KPdScCl6 (No. 149)
functional: r2SCAN+rVV10 shifted to the HSE06 gap
refractive index perpendicular to the c axis at 589 nm: 1.89
c-axis refractive index at 589 nm: 1.83

Sr2MnSnCl8 (P2/m)
functional: r2SCAN+U+rVV10 shifted to the HSE06 gap
refractive index for 589 nm light polarised at an angle of 40° to the a-axis: 1.82
589 nm refractive index for polarization 41° off the c-axis: 1.86
index of refraction for b-polarized light (589 nm): 1.91

FrTiTe2 (No. 15)
functional: r2SCAN+rVV10 shifted to the HSE06 gap
index of refraction for b-polarized light (589 nm): 2.34
n(589 nm) for E ⊥ bc: 2.37
c-axis refractive index at 589 nm: 3.03

CaSeO4·2H2O (C2/c)
functional: r2SCAN+rVV10 shifted to the HSE06 gap
589 nm refractive index for polarization 40° off the c-axis: 1.62
index of refraction for b-polarized light (589 nm): 1.62
refractive index for 589 nm light polarised at an angle of 13° to the a-axis: 1.64